Computed values

| compound | space group | theory | remark | magnetic moment per formula unit [μB] |
|---|---|---|---|---|
| Heusler MnRu2Si | Fm-3m, #225 | r2SCAN+D4 | in its own antiferromagnetic order | 0.00 |